crystal; space group; case; theory; remark; result
Ag₆ScSi₂; P4/mmm, #123; -; r2SCAN; -; "mean Bader basin volume (Sc) 12.6 Å³; mean Bader basin volume (Ag) 17.8 Å³; mean Bader basin volume (Si) 18.6 Å³"
Fe4Ru7PdSn4; P-43m; -; r2SCAN; -; bulk modulus 212 GPa
Sn₂PdTi₆; P6̄2m, #189; -; r2SCAN; -; "mean Bader charge (Ti) 1.00 e; mean Bader charge (Pd) -2.42 e; mean Bader charge (Sn) -1.78 e"
Ag₂BaSiTe₂Se₂; C2, #5; -; r²SCAN+rVV10; -; "energy above hull 39 meV/atom; cohesive energy 3.73 eV/atom; density 5.80 g/cm³; formation energy with spin-orbit coupling -0.755 eV/atom"
Ba₂Si₅N₈; Pmn2₁, #31; -; r2SCAN; -; "powder d 1.95 pm/V; largest d with pump and harmonic polarised alike 2.81 pm/V; Miller ratio 0.042 pm/V"
NaRbTeBr₆; P312, #149; -; r²SCAN+rVV10 shifted to the HSE06 gap; -; "refractive index at 589 nm (across c) 2.22; refractive index at 589 nm (along c) 2.21"
NaP₄N₇; C2/c, #15; -; HSE06; -; calculated band gap 5.71 eV
RbCdHfF7; Cmcm; -; r2SCAN; -; "density 5.28 g/cm³; energy above competing phases -4 meV/atom; cohesive energy 4.89 eV/atom"
amorphous Ge₂₄As₁₅Te₂₉S₃₂ (at.%); -; -; r²SCAN+rVV10; a learned potential made the glass; "harmonic heat capacity (100 K) 0.211 J/(g K); harmonic heat capacity (150 K) 0.257 J/(g K); harmonic heat capacity (200 K) 0.282 J/(g K); harmonic heat capacity (250 K) 0.296 J/(g K); harmonic heat capacity (300 K) 0.305 J/(g K); harmonic heat capacity (400 K) 0.315 J/(g K)"
BiSr₂BaNa₃Sb₂; Amm2, #38; -; r²SCAN shifted to the HSE06 gap + SOC; -; "calculated onset above band gap 0.27 eV; onset of direct absorption at 10 per μm 1.92 eV; direct absorption at 589 nm 17 per μm; efficiency of an ideal solar cell 0.5 μm thick by direct absorption 25.1 %"
C₁₆H₃₈N₄O₄; P1̄, #2; -; r²SCAN + SOC; -; r2SCAN gap with the coupling 6.07 eV
Y4Ru3Au; P4/mmm; -; r2SCAN; -; states at the Fermi level 0.46 per eV per atom
ScGd₃O₆; Cmc2₁, #36; -; r²SCAN and HSE06; -; "electronic permittivity 3.96; ionic permittivity 12.9; refractive index 1.99; birefringence 0.045; reflectance below the gap 0.110; electronic polarisability 16.7 Å³ per formula unit"
LiBeP; P4/nmm; V on Li's site; HSE06; -; "transition level above valence band (+1/0) 1.08 eV; transition level below conduction band (+1/0) 0.68 eV"
BiSrBS₄; C2/m, #12; -; r²SCAN+D3(BJ)-ATM+SOC; -; mean electron effective mass 0.71 electron masses
Eu2NH; R-3m; -; r2SCAN; -; mean interband ε2 from 800 to 2500 nm 11
CdAgScP₂; P3m1, #156; -; PBEsol; -; formation energy -0.54 eV per atom
Mg₃FeAl₁₂Si₄O₃₆B₄; Pm, #6; -; r²SCAN+U shifted to the HSE06 gap; -; "refractive index at long wavelengths 1.60; electronic permittivity 2.57; refractive index at 589 nm 1.62; birefringence at long wavelengths 0.027; birefringence at 589 nm 0.029; Abbe number 73"
Ge₅SSe₂Te₂; R3m, #160; (0001)-plane biaxial strain: +2%; HSE06; -; volume 24.8 Å³ per atom
PaCa₂Cs₃Te₆; C2/m, #12; -; r²SCAN+rVV10; -; "nearest neighbours (Pa–Te) 3.02 Å; nearest neighbours (Ca–Te) 3.19 Å; nearest neighbours (Cs–Te) 3.75 Å"
Cs2RbBr3; P-3m1; -; r²SCAN+rVV10; -; "nearest neighbours (Rb–Br) 3.45 Å; nearest neighbours (Cs–Br) 3.60 Å"
LiGaMo2O8; P-1; -; r2SCAN; -; "nearest neighbours (Mo–O) 1.71 Å; nearest neighbours (Ga–O) 1.93 Å; nearest neighbours (Li–O) 1.97 Å"
Cu₂BaSb₂; I4/mmm, #139; -; r2SCAN; -; "quadrupole coupling size (Cu) 3.39 MHz; highest NQR line (Cu) 1.70 MHz; field gradient Vzz (Sb) 27.1 ×10²¹ V/m²; field gradient's asymmetry (Sb) 0.00; quadrupole coupling size (Sb) 356 MHz; highest NQR line (Sb) 107 MHz"
InAu₄La₅; P4/mmm, #123; -; r2SCAN; -; "elastic constant (C11) 91.1 GPa; elastic constant (C12) 50.9 GPa; elastic constant (C13) 56.6 GPa; elastic constant (C33) 91.9 GPa; elastic constant (C44) 21.0 GPa; elastic constant (C66) 24.9 GPa"